First-principles data

Ac2NiMnO6 (actinium nickel manganese oxide) (space group R-3, #148) by r²SCAN+U fit to orders => spin-wave bandwidth (total-energy mapping method) 238 meV, θCW (fit to energies of magnetic configurations) 461 K, mean-field TC from exchange constants fitted to the energies of magnetic configurations 496 K, spin-wave stiffness D from energy mapping 191 meV Å²